{"compound": "tetragonal Sc2Zr8O19", "space_group": "P-4m2", "method": "r2SCAN", "remark": "signs depend on the cell's orientation", "e15 [C/m²]": -0.82, "e31 [C/m²]": 0.03}
{"compound": "trigonal Sr4Ru2O9", "space_group": "P321", "method": "r2SCAN and HSE06", "remark": "signs depend on the cell's orientation", "e11 [C/m²]": 0.03, "e14 [C/m²]": -0.05}
{"compound": "orthorhombic Na3MoO3N", "space_group": "Pmn2_1", "method": "r2SCAN", "remark": "signs depend on the cell's orientation", "e15 [C/m²]": 0.16, "e24 [C/m²]": 0.19, "e31 [C/m²]": 0.29, "e32 [C/m²]": 0.23, "e33 [C/m²]": -0.71}
{"compound": "tetragonal BiCoO3", "method": "r2SCAN+U and HSE06", "remark": "signs depend on the cell's orientation", "e15 [C/m²]": 3.86, "e31 [C/m²]": 1.44, "e33 [C/m²]": 1.67}